First-principles data

V-Rh-Pt compound VRh2Pt (No. 40) by r2SCAN meta-GGA -> energy above hull (E_hull) 1 meV per atom, cohesive energy of the solid 5.77 eV/atom, DOS(EF) 0.78 per eV per atom, bare electronic specific heat coefficient γ 7.32 mJ/(mol K²), theoretical density 13.6 g/cm3, E_form (SOC) -0.465 eV/atom
lead tin sulfide Pb2SnS3 (No. 164) by PET-OMAD-S (machine-learned potential) -> frequency of the lowest Γ-point optical mode (negative values denote imaginary frequencies) 44.84 cm^-1, average linear thermal expansion coefficient at 300 K 28.82 10⁻⁶/K, linear thermal expansion coefficient perpendicular to the c axis at 300 K 31.09 10⁻⁶/K, linear thermal expansion coefficient parallel to the c axis at 300 K 24.28 10⁻⁶/K, thermodynamic Grüneisen parameter γth at 300 K 2.838, heat capacity at 300 K under constant pressure 156.12 J/(mol K)
Ce5Sb3 (P63/mcm) by r²SCAN+rVV10 -> energy above hull (E_hull) 33 meV per atom, cohesive energy of the solid 4.80 eV/atom, DOS(EF) 0.58 per eV per atom, bare electronic specific heat coefficient γ 10.88 mJ/(mol K²), theoretical density 7.14 g/cm3, E_form (SOC) -1.036 eV/atom
NaCl-type lutetium bismuthide (LuBi) by r²SCAN+rVV10 -> energy above hull (E_hull) 0.0 meV per atom, cohesive energy of the solid 4.50 eV/atom, DOS(EF) 0.11 per eV per atom, bare electronic specific heat coefficient γ 0.54 mJ/(mol K²), theoretical density 10.87 g/cm3, E_form (SOC) -0.912 eV/atom
scandium rhodium aluminum boride Sc2Rh5AlB2 (No. 127) by r2SCAN meta-GGA -> energy above hull (E_hull) 0.0 meV per atom, cohesive energy of the solid 6.14 eV/atom, DOS(EF) 0.25 per eV per atom, bare electronic specific heat coefficient γ 5.9 mJ/(mol K²), theoretical density 8.29 g/cm3
O4 Sb1 Y1 (No. 65) by DFT (PBEsol) -> frequency of the lowest Γ-point optical mode (negative values denote imaginary frequencies) 98.45 cm^-1, average linear thermal expansion coefficient at 300 K 2.735 10⁻⁶/K, thermodynamic Grüneisen parameter γth at 300 K 0.556, heat capacity at 300 K under constant pressure 115.68 J/(mol K), entropy at 298.15 K 118.08 J/(mol K)
Fe-Rh-Ir compound Fe3Rh2Ir4 (No. 12) by r2SCAN meta-GGA -> energy above hull (E_hull) 70 meV per atom, cohesive energy of the solid 6.02 eV/atom, DOS(EF) 0.69 per eV per atom, bare electronic specific heat coefficient γ 14.76 mJ/(mol K²), theoretical density 15.61 g/cm3, E_form (SOC) -0.093 eV/atom
calcium palladium copper antimonide Ca2PdCuSb2 (No. 187) by r2SCAN meta-GGA -> energy above hull (E_hull) 29 meV per atom, cohesive energy of the solid 3.75 eV/atom, DOS(EF) 0.28 per eV per atom, bare electronic specific heat coefficient γ 3.96 mJ/(mol K²), theoretical density 5.63 g/cm3, E_form (SOC) -0.871 eV/atom
magnesium nickel silicide Mg2NiSi (No. 194) by PBEsol+DMFT -> Sommerfeld constant 3.816 mJ/(mol K²)
SrGa2 (P6/mmm), temperature: melting, phases: both by ab initio molecular dynamics (r²SCAN, at a learned potential's melting point) -> enthalpy of fusion from ab initio molecular dynamics 80.7 kJ/mol, ΔV_fus/V_solid 8.2 %, density ρ in the molten state at the predicted melting temperature (ab initio MD) 4.19 g/cm3, mean self-diffusion coefficient D of the liquid at the calculated melting temperature from ab initio molecular dynamics 3.7 10⁻⁵ cm²/s, AIMD density of states at the Fermi level of the liquid at the calculated melting point 0.52 per eV and atom, V_solid at the calculated melting point Tm (ab initio MD) 27.71 Å³/atom
SrCu4Ga4 (I4/m) by r2SCAN meta-GGA -> energy above hull (E_hull) 99 meV per atom, cohesive energy of the solid 3.39 eV/atom, DOS(EF) 0.17 per eV per atom, bare electronic specific heat coefficient γ 3.51 mJ/(mol K²), theoretical density 6.51 g/cm3
Al1 C4 P1 Si2 (No. 121) by r²SCAN, harmonic, at constant volume -> Cv (r2SCAN, harmonic, T = 298 K) 108.0 J/(mol K)